Task: estimate the r²SCAN result for Sc4ZnS2 (Cmcm).
Answer: nearest neighbours (Sc–S) 2.53 Å and nearest neighbours (Sc–Zn) 2.77 Å

Q: What does r²SCAN give for Na₂PtIr₂S₆ (C2/m, No. 12)?
A: The nearest neighbours (Ir–S) is 2.38 Å, the nearest neighbours (Pt–S) is 2.40 Å and the nearest neighbours (Na–S) is 2.87 Å.

Task: estimate the r²SCAN result for La₅CoAg₂ (Pbam, No. 55).
Answer: nearest neighbours (La–Co) 2.65 Å and nearest neighbours (La–Ag) 3.11 Å

Task: estimate the r²SCAN result for Pd₃PtAu₁₂ (P4/mmm, No. 123).
Answer: nearest neighbours (Pd–Au) 2.87 Å and nearest neighbours (Pt–Au) 2.87 Å